Calculated properties

Formula	Space group	Case	Functional	Remark	Result	experiment
ditellurium pentoxide	P2₁	-	Boltzmann equation in the hybrid HSE06	-	ratio of coherences' conductivity κC to total lattice thermal conductivity at room temperature (Boltzmann equation, HSE06) 3.35 %; lattice thermal conductivity anisotropy ratio κ_max/κ_min at room temperature (BTE, HSE06) 2.96; LTC in the most thermally resistive direction at room temperature from the phonon Boltzmann equation at the HSE06 level 2.89 W/m·K; mean relative phonon linewidth at room temperature (HSE06) 1.5 %; directionally averaged HSE06 κL at room temperature 6.14 W/m·K	-
MoAsO4	Cc	-	r²SCAN+U	-	average volume per atom 12.9 Å³/atom	-
Na₁₂Co₅Sn₃₁	C2	-	DFT-r2SCAN	the magnetic order is undecided	site magnetic moment (max.) 1.56 μ_B; magnetic polarization J 0.01 T; Fermi-level spin polarization magnitude 19 %; energy gain of the FM state over the most stable alternative spin configuration -8 meV per magnetic atom	-
Hf₄Co₂In₃Ga₂	P2/m	-	DFT-r2SCAN	-	Co spin moment magnitude (with SOC) 0.87 μ_B	-
Sc₅IrGa₄	P4/mmm	-	DFT-r2SCAN	-	shear modulus μ 27.9 GPa; Young modulus 76.3 GPa; negative ratio of transverse to axial strain 0.37; density ρ 6.34 g cm⁻³; bulk modulus 94.6 GPa; universal anisotropy factor AU 29	-
SmSr$_{2}$SbO$_{6}$	P2$_{1}$/c	Mg-on-Sm substitution	r²SCAN with HSE06 band edges	4f levels left out	(0/-) level relative to the valence band maximum 1.14 eV; (0/-) level's depth below the conduction band minimum 4.49 eV	-
iron(II) niobate	P4₂/mnm	-	r²SCAN+rVV10	-	largest single-site spin moment (m_max) 3.595 μ_B	FeNb2O6 (Pbcn): ordered moment = 3.87 μB (for Fe, 4.2 K)
Ag₂CuSbS₄	I4̄	with the lattice vectors of Ag₂CuAsS₄	HSE12	-	calculated band gap 1.56 eV	-
Rb2NaIrCl6	P-3m1	-	r²SCAN+rVV10	-	C11 37.1 GPa; C12 10.9 GPa; C13 2.9 GPa; C33 21.9 GPa; C44 2.7 GPa; C14 1.6 GPa	-
film of Co(0001) (P6₃/mmc) on AgScO₂(0001) (R3̄m)	-	-	r²SCAN+rVV10	this method failed a lab check: work of separation	work of interfacial separation 1.93 J/m^2	-
MnAlOsO₆	P4̄2₁m	-	DFT-r2SCAN	-	maximum altermagnetic splitting ΔE_max 0.31 eV; mean altermagnetic band splitting 0.069 eV; energy by which the lowest altermagnetic ordering is favored over its best non-AM competitor 14.8 meV per magnetic atom	-
SrₓPb₁₋ₓTiO₃ (x = 0.5)/KₓNa₁₋ₓTaO₃ (x = 0.5) heterojunction on SrTiO₃(001)	-	-	a dielectric-dependent hybrid+SOC	-	ΔEv (Sr₀.₅Pb₀.₅TiO₃ relative to K₀.₅Na₀.₅TaO₃) 1.351 eV; calculated energy gap of Sr₀.₅Pb₀.₅TiO₃ 2.535 eV; calculated energy gap of K₀.₅Na₀.₅TaO₃ 4.009 eV	-
Mg₂GaNbN₄	Pmn2₁	-	DFT-HSE06	-	calculated band gap 4.16 eV	-
Mg₅TiAu₆	Immm	-	DFT-r2SCAN	metallic, and in good metals electrons carry most of the heat	bulk/shear modulus ratio 2.56; vl 3.71 km s⁻¹; vt 1.88 km s⁻¹; mean acoustic wave velocity 2.11 km s⁻¹; ΘD 242 K; κL,min 0.62 W/m·K	-
InGaSe₂	P3m1	-	rev-vdW-DF2	-	average volume per atom 30.6 Å³/atom	-
Ag3NSeO3	R3c	-	r²SCAN+SOC	The undoped crystal's own electrons and holes change the coefficient by 10 μV/K or more up to 10¹⁹ per cm³ at 900 K, and the second set's often at heavier doping and lower temperature too. Those values, of which some even have their sign reversed, hang on the gap, and on giving electrons and holes the same relaxation time. r2SCAN usually makes a gap too narrow. HSE06 gives these bands a gap of 1.84 eV	undoped thermopower S at 600 K with relaxation time inversely proportional to the DOS -757 μV/K; undoped thermopower S at 900 K with relaxation time inversely proportional to the DOS -503 μV/K	-
Ti₃S₂Se₄	P3m1	-	rVV10	-	average volume per atom 21.6 Å³/atom	-
rubidium hexabromotitanate(IV)	I4/m	-	B1WC	-	calculated lowest direct band-gap energy E_dir 2.634 eV	-
Hf2Ni2AlAs	I-42d	-	GW (G0W0 from HSE06)	-	calculated band gap 1.09 eV	-
TiP₂Se₆	R3	-	r²SCAN+rVV10 and r²SCAN	signs depend on the cell's orientation	piezoelectric strain tensor component d11 -0.1 pC/N; piezoelectric strain tensor component d14 2.5 pC/N; piezoelectric strain tensor component d15 4.6 pC/N; piezoelectric strain tensor component d22 1.5 pC/N; piezoelectric strain tensor component d31 0.0 pC/N; piezoelectric strain tensor component d33 -0.5 pC/N	-
Ba₆Te₃Se₂S	C2/m	-	r²SCAN+rVV10 and r²SCAN	-	hole Fröhlich parameter αh 2.34; binding energy E_pol of a hole polaron 51 meV; hole polaron effective mass 1.1 m_e; average longitudinal optical (LO) phonon energy 21 meV	-
Tl2PdSe2	Immm	-	PET-OMAD-S (machine-learned potential)	-	B0 35 GPa	-
Pd₉Si₂Sb	P4/mmm	-	DFT-r2SCAN	-	5p-projected electron count per Sb site in the occupied bands 3.0; centroid of the occupied Sb 5p PDOS (EF = 0) -5.26 eV	-
YGaI	P-3m1	-	DFT (LDA)	-	D(E) averaged from about 0.2 eV below to about 0.2 eV above EF 0.250 states/eV per atom	-